Calculated properties

r2SCAN+rVV10 gives R-3m Ge4As2Te7(0001) on top of R-3 ScCl3(0001) an ideal work of separation of 0.185 J m⁻², a closest atomic contact across the interface of 3.69 Å and an interfacial dipole energy of 0.00923 eV.
r2SCAN+rVV10 gives R-3m PdCoO2(0001) on top of Im-3m V(110), fit 4 an ideal work of separation of 6.74 J m⁻², a closest atomic contact across the interface of 2.48 Å and a ΔΦ (PdCoO2 relative to V) of -0.505 eV.
r2SCAN+rVV10 predicts that P4/nmm TaMoN(001) on top of Fm-3m CaO(100) (remark: this method failed a lab check: work of separation) has an ideal work of separation of 0.722 J m⁻².
r2SCAN+rVV10 gives Fm-3m PtIn2(110) on Pa-3 CuS2(110) an ideal work of separation of 1.29 J m⁻², a closest atomic contact across the interface of 2.37 Å and a ΔΦ (PtIn2 relative to CuS2) of -1.05 eV.
r2SCAN+rVV10 predicts that C2/m CoGe(001) on top of Fd-3m ZrW2(100) has an ideal work of separation of 5.09 J m⁻², a closest atomic contact across the interface of 2.32 Å and a ΔΦ (CoGe relative to ZrW2) of 0.62 eV.
r2SCAN+rVV10 predicts that Fm-3m KBr(100) on top of Fm-3m Tl2PtCl6(100) has an ideal work of separation of 0.179 J m⁻², a closest atomic contact across the interface of 3.42 Å and an interfacial dipole energy of -0.322 eV.
r2SCAN+rVV10 predicts that Cmcm CrB(111) on Fm-3m CaF2(110) (remark: this method failed a lab check: work of separation) has an ideal work of separation of 0.622 J m⁻².
r2SCAN+rVV10 gives R-3m As(0001) on top of Pnma Ca2Sn(101) (remark: this method failed a lab check: work of separation) an ideal work of separation of 0.95 J m⁻².
r2SCAN+rVV10 predicts that Pm-3m NdCd(110) on Pmc21 AlGaN2(100) [wurtzite (11-20)] (remark: this method failed a lab check: work of separation) has an ideal work of separation of 2.01 J m⁻².
r2SCAN+rVV10 predicts that P4_2/mnm TiO2(100) on top of Fm-3m CrN(100) has an ideal work of separation of 1.62 J m⁻², a closest atomic contact across the interface of 1.93 Å and an interfacial dipole energy of 1.53 eV.
r2SCAN+rVV10 predicts that Cmcm AgCuS(100) on top of P3_121 Se(10-10) has an ideal work of separation of 0.301 J m⁻², a closest atomic contact across the interface of 2.35 Å and an interfacial dipole energy of 0.596 eV.
r2SCAN+rVV10 predicts that Au(111) on Sr-ended SrZrO3(101) (orthorhombic perovskite structure) (remark: this method failed a lab check: a work of adhesion's change between two substrates) has an ideal work of separation of 0.86 J m⁻², a Wad (capped at 2γ_metal) of 0.86 J m⁻² and a contact angle θ of 107 °.
r2SCAN+rVV10 predicts that P-3m1 La2O2Se(01-11) on top of R-3m Ca2PI(10-14) has an ideal work of separation of 0.567 J m⁻², a closest atomic contact across the interface of 2.26 Å and an interfacial dipole energy of -0.181 eV.
r2SCAN+rVV10 predicts that I-42d CdSnAs2(101) on top of F-43m HfPdSn(110) has an ideal work of separation of 1.69 J m⁻², a closest atomic contact across the interface of 2.51 Å and an interfacial dipole energy of 0.13 eV.
r2SCAN+rVV10 gives Cmcm Hf3AlN(010) on top of P4_2/mnm IrO2(100) an ideal work of separation of 6.91 J m⁻², a closest atomic contact across the interface of 2.14 Å and a ΔΦ (Hf3AlN relative to IrO2) of -1.76 eV.
r2SCAN+rVV10 gives I4_1/amd Sn(110) on top of P-3m1 PtS2(0001) (remark: this method failed a lab check: work of separation) an ideal work of separation of 0.44 J m⁻².
r2SCAN+rVV10 gives F-43m InAs(110) on top of Pnma LaYO3(100), fit 2 an ideal work of separation of 1.28 J m⁻², a closest atomic contact across the interface of 2.13 Å and an interfacial dipole energy of 0.915 eV.
r2SCAN+rVV10 predicts that R-3 CaSnO3(0001) on top of P6_3/mmc GaSe(0001) has an ideal work of separation of 0.313 J m⁻², a closest atomic contact across the interface of 3.14 Å and an interfacial dipole energy of -0.205 eV.
r2SCAN+rVV10 predicts that I4/mmm Bi2O2Te(103) on top of P-3m1 BaMg2P2(0001) has an ideal work of separation of 1.02 J m⁻², a closest atomic contact across the interface of 1.96 Å and an interfacial dipole energy of 0.551 eV.
r2SCAN+rVV10 predicts that I-42d CuGaSe2(110) on I-42d MgGeP2(110) has a work of separation W_sep of 1.55 J m⁻², a minimum atom–atom separation across the interface of 2.22 Å and a dipole at the interface of 0.20 eV.
r2SCAN+rVV10 predicts that Fm-3m Pt(111) on top of Fm-3m Ni(110), fit 3 has an ideal work of separation of 4.46 J m⁻², a closest atomic contact across the interface of 2.44 Å and a ΔΦ (Pt relative to Ni) of 1.50 eV.
r2SCAN+rVV10 predicts that Pnma IrGe(001) on top of P4/nmm BiOBr(001) (remark: this method failed a lab check: work of separation) has an ideal work of separation of 0.32 J m⁻².
r2SCAN+rVV10 gives P6_3/mmc Cr2AlC(0001) on top of I-42m Cu2CdGeTe4(110) (remark: this method failed a lab check: work of separation) an ideal work of separation of 2.85 J m⁻².
r2SCAN+rVV10 predicts that Fm-3m CaF2(111) on top of P6_3/mmc InGaO3(0001) has an ideal work of separation of 0.798 J m⁻², a closest atomic contact across the interface of 1.86 Å and an interfacial dipole energy of -1.14 eV.